DFT results

ZrGe2O6 [P-31m] | r²SCAN | electron mass (in the ab plane): 0.97 m_e | electron mass (along c): 1.3 m_e
KLiPu2Cl8 [P2/m] | r2SCAN+rVV10 | electron mass (along b): 37 m_e
Ca2GeSe4 [Pnma] | r2SCAN+rVV10 | electron mass (along b): 0.63 m_e | electron mass (along c): 1.2 m_e | electron mass (along a): 2.2 m_e
Mn3Fe2Sb(PO4)6 [P1] | r2SCAN+U | electron mass (at 11° from b): 0.96 m_e | electron mass (at 10° from a): 1.0 m_e
CuPdSbSe3 [P212121] | r²SCAN | electron mass (along b): 0.37 m_e | electron mass (along a): 0.40 m_e | electron mass (along c): 0.95 m_e
La2PdInO6 [P21/c] | r²SCAN | electron mass (along b): 1.4 m_e | electron mass (at 6° from the normal to the bc plane): 1.8 m_e | electron mass (at 6° from c): 2.5 m_e
Rb2Pa2NpSe6 [C2/m] | r2SCAN+rVV10 | electron mass (along b): 1.0 m_e | electron mass (at 18° from [10−1]): 1.5 m_e | electron mass (at 10° from [101]): 2.3 m_e
MgH2P2O6·4H2O [P-1] | r2SCAN+rVV10 | electron mass (at 12° from the normal to the ab plane): 0.70 m_e | electron mass (at 24° from a): 0.91 m_e | electron mass (at 13° from [110]): 1.7 m_e
C2H6N2O2 [P21/c] | r2SCAN+rVV10 | electron mass (at 12° from [101]): 2.1 m_e | electron mass (at 8° from [10−1]): 2.2 m_e | electron mass (along b): 4.1 m_e
Li8NpSe6 [R-3] | r²SCAN | electron mass (in the ab plane): 14 m_e | electron mass (along c): 6.0 m_e
FrNbS4 [C2/c] | r2SCAN+rVV10 | electron mass (at 9° from c): 0.45 m_e | electron mass (at 9° from the normal to the bc plane): 2.2 m_e | electron mass (along b): 15 m_e
Na-ordered P2-NaCo2O4 | r2SCAN+U | electron mass (along a): 1.7 m_e | electron mass (along c): 1.8 m_e | electron mass (along b): 14 m_e
C20H12AgN3O3 [P-1] | r2SCAN+rVV10 | electron mass (at 3° from b): 0.98 m_e | electron mass (at 6° from the normal to the ab plane): 9.8 m_e | electron mass (at 14° from a): 46 m_e
ScP5 [P21/m] | r²SCAN | electron mass (at 6° from a): 0.35 m_e | electron mass (at 6° from the normal to the ab plane): 0.51 m_e | electron mass (along b): 0.62 m_e
K2NpPuS4 [P2/m] | r2SCAN+rVV10 | electron mass (along b): 3.5 m_e | electron mass (along a): 20 m_e
LiCa2AcSe4 [P2/m] | r2SCAN+rVV10 | electron mass (along [101]): 0.31 m_e | electron mass (along b): 0.32 m_e | electron mass (along [10−1]): 3.2 m_e